According to PBE, Ca1 O2 Zn1 (P6̄m2) has a volume of the unit cell of 57.59 Å³ and a number of atoms in the cell of 4.